ScRh2Si [Fm-3m] was studied in DFT (r2SCAN), where its magnetic moment equals 0.70 μB per formula unit.
Within PBE0, Zr$_{3}$Ba$_{2}$F$_{16}$ [P-1] is found to have a magnetic moment of 0.00 μB per formula unit.
Within DFT (r2SCAN), CaO (calcium oxide) [Pm-3m] is found to have a magnetic moment of 0.00 μB per formula unit.
Within DFT (r2SCAN), LiOCN (lithium cyanate) [R3m] is found to have a magnetic moment of 0.00 μB per formula unit.
ZnCu$_{11}$Ti$_{4}$ [Pm-3m] was studied in DFT (r2SCAN), where its magnetic moment equals 0.00 μB per formula unit.
Pt$_{3}$MnO$_{6}$ [Cmmm] was studied in DFT (PBEsol) (remark: not the ground state), where its magnetic moment equals 4.84 μB per formula unit.
Within DFT (r2SCAN), AlMgY [P-62m] is found to have a magnetic moment of 0.00 μB per formula unit.
Within r2SCAN+rVV10, Ga$_{4}$Mn$_{3}$ [R-3m] (remark: another spin order may be lower) is found to have a magnetic moment of 8.39 μB per formula unit.